Computed values

PET-OMAD-S (machine-learned potential) gives In5GaAs6 (P3m1) a volume of the unit cell of 328.5 Å³ and a number of formula units Z of 1. r²SCAN+D3(BJ) gives triclinic Na2AsPS4 (P1, triclinic) a unit cell volume of 179.3 Å³ and a number of atoms in the cell of 8. r²SCAN+rVV10 gives Tm5Hg2Te2 (Cmce) a unit cell volume of 943.9 Å³ and a number of formula units Z of 4. SevenNet-l3i5+D3(BJ) (machine-learned potential) predicts that cubic Cs3CoF6 (Fm-3m, cubic) (remark: not the ground state) has a volume of the unit cell of 809.3 Å³ and a number of formula units Z of 4. r²SCAN+U+rVV10 predicts that triclinic AuCrF7 (P-1, triclinic) has a unit cell volume of 238.0 Å³ and a number of formula units Z of 2. r²SCAN gives monoclinic Mg5Se2Te3 (C2/m, monoclinic) a unit cell volume of 479.0 Å³ and a number of formula units Z of 2. r²SCAN gives monoclinic NdWO4Cl (C2/m, monoclinic) a cell volume V of 528.6 Å³ and a number of formula units Z of 4. r²SCAN gives orthorhombic Al2SnSi2 (Pmma, orthorhombic) a unit cell volume of 828.8 Å³ and a number of atoms in the cell of 40.